We ran r²SCAN+U on V2O3F3 (space group P1) and found that its largest spin moment within a sphere is 0.67 μB.

We ran DFT (r2SCAN) on LaRhSi2 (space group Cmcm) and found that its rms displacement along one axis at 298 K (La) is 0.075 Å, its rms displacement along one axis at 298 K (Rh) is 0.083 Å and its rms displacement along one axis at 298 K (Si) is 0.091 Å.

When TlCaPb2SnV3O12 (space group P-1) is calculated with hybrid DFT (HSE06), the volume is 17.2 Å³/atom.

When amorphous As22Te78 is calculated with r²SCAN+rVV10 (remark: a learned potential made the glass; its conductivities tend to be high), the Cahill-Pohl minimum thermal conductivity at 300 K is 0.23 W/(m K), the Cahill-Pohl minimum thermal conductivity at high temperature is 0.23 W/(m K), the longitudinal speed of sound is 2.14 km/s and the transverse speed of sound is 1.14 km/s.